Computed values

We ran revPBE+D3 on LuNi2B2C [I4/mmm] and found that its volume of the conventional unit cell (12 atoms) is 122.9 Å³. We ran r²SCAN+SOC on La2AsSe [I41/amd] and found that its volume of the conventional unit cell (Z = 4) is 465.6 Å³. When Li7MgCu4Ge4 [P-43m] is calculated with GGA-PBEsol, the volume of the conventional unit cell is 208.8 Å³ and the number of formula units Z is 1. We ran LDA on Sc2TiN2 [R-3m] and found that its volume of the conventional unit cell (hexagonal axes) is 188.2 Å³ and its number of atoms in the cell is 15. When Mg2SSe [P3m1] is calculated with CHGNet 0.3.0 (machine-learned potential), the volume of the conventional unit cell is 201.1 Å³, the number of atoms in the cell is 8 and the volume per atom is 25.14 Å³. When Nb4Cr2FeBe6 [R-3m] is calculated with r²SCAN, the volume of the conventional unit cell (hexagonal axes, 39 atoms) is 475.8 Å³. When ScNi5P2 [Immm] is calculated with r²SCAN, the volume of the conventional unit cell (16 atoms) is 194.1 Å³ and the volume per atom is 12.13 Å³. When Au2InSn2Si3 [P-3m1] is calculated with r²SCAN, the volume of the conventional unit cell (16 atoms) is 366.7 Å³. When CsCl-type YIr is calculated with LAK, the volume of the conventional unit cell (2 atoms) is 41.49 Å³ and the volume per atom is 20.74 Å³. When AgBiS2 [R3m] is calculated with PET-MAD-S 1.6 (machine-learned potential), the volume of the conventional unit cell (hexagonal axes) is 328.2 Å³, the number of formula units Z is 3 and the volume per atom is 27.35 Å³. We ran SevenNet-l3i5 (machine-learned potential) on BaHfRhP2 [F222] and found that its volume of the conventional unit cell (Z = 4) is 445.5 Å³. When CaSc2FeO6 [R-3] is calculated with MACE-MPA-0 (machine-learned potential), the volume of the conventional unit cell (hexagonal axes) is 383.5 Å³ and the number of formula units Z is 3. We ran r²SCAN on Hg2OsO6 [P42/mnm] and found that its volume of the conventional unit cell (18 atoms) is 243.2 Å³ and its volume per atom is 13.51 Å³. We ran GGA-PBEsol on Na2In2S3Se [C2] and found that its volume of the conventional unit cell is 432.5 Å³, its number of formula units Z is 2 and its volume per atom is 27.03 Å³. We ran SevenNet-l3i5 (machine-learned potential) on Ca3TiCAs2 [P-6m2] (remark: doubtful: it relaxed to a cell whose proportions differ from the given one's by over 8%) and found that its volume of the conventional unit cell (7 atoms) is 159.7 Å³. We ran r²SCAN+rVV10 on La3In5 [Cmcm] and found that its volume of the conventional unit cell is 931.2 Å³ and its number of atoms in the cell is 32.